1. FeLaCaO$_4$ (space group I4mm): r2SCAN+U valence-band separation E$_{v1}$ − E$_{v2}$ within the VBM spin channel 0.30 eV
2. VFeMg$_6$O$_8$ (space group Cmmm): r2SCAN+U valence-band separation E$_{v1}$ − E$_{v2}$ within the VBM spin channel 0.06 eV
3. Li$_2$MnVP$_2$O$_8$ (space group P2$_1$/m): r2SCAN+U valence-band separation E$_{v1}$ − E$_{v2}$ within the VBM spin channel 0.04 eV
4. GdLa$_3$O$_4$Cl$_4$ (space group Pmm2): r²SCAN valence-band separation E$_{v1}$ − E$_{v2}$ within the VBM spin channel 0.00 eV
5. Ra2CeAmO6 (space group Fm-3m): r²SCAN valence-band separation E$_{v1}$ − E$_{v2}$ within the VBM spin channel 0.04 eV
6. GdCrRuO6 (space group Cc): r2SCAN+U valence-band separation E$_{v1}$ − E$_{v2}$ within the VBM spin channel 0.05 eV
7. zirconium(III) bromide (space group P6$_3$/mcm): r2SCAN+rVV10 valence-band separation E$_{v1}$ − E$_{v2}$ within the VBM spin channel 0.00 eV
8. RuLuCa$_2$O$_6$ (space group C2/m): r²SCAN valence-band separation E$_{v1}$ − E$_{v2}$ within the VBM spin channel 0.07 eV
9. Cr4SnS8 (space group F-43m): r²SCAN valence-band separation E$_{v1}$ − E$_{v2}$ within the VBM spin channel 0.07 eV
10. MoTa$_2$K$_3$O$_9$ (space group C2/m): r2SCAN+U valence-band separation E$_{v1}$ − E$_{v2}$ within the VBM spin channel 0.98 eV
11. Cu$_3$Mo$_2$O$_{10}$H$_2$ (space group P$\bar{1}$): r²SCAN valence-band separation E$_{v1}$ − E$_{v2}$ within the VBM spin channel 0.00 eV
12. BaRuO4Br (space group C2/m): r²SCAN valence-band separation E$_{v1}$ − E$_{v2}$ within the VBM spin channel 0.00 eV
13. KAgZnCl5 (space group C2/c): r2SCAN+rVV10 valence-band separation E$_{v1}$ − E$_{v2}$ within the VBM spin channel 0.18 eV
14. bixbyite-type iron sesquioxide: r2SCAN+U valence-band separation E$_{v1}$ − E$_{v2}$ within the VBM spin channel 0.00 eV
15. Br3ClW (space group No. 2): r2SCAN+U+rVV10 valence-band separation E$_{v1}$ − E$_{v2}$ within the VBM spin channel 0.19 eV
16. K3TiV2O8 (space group C2/m): r2SCAN+U valence-band separation E$_{v1}$ − E$_{v2}$ within the VBM spin channel 2.50 eV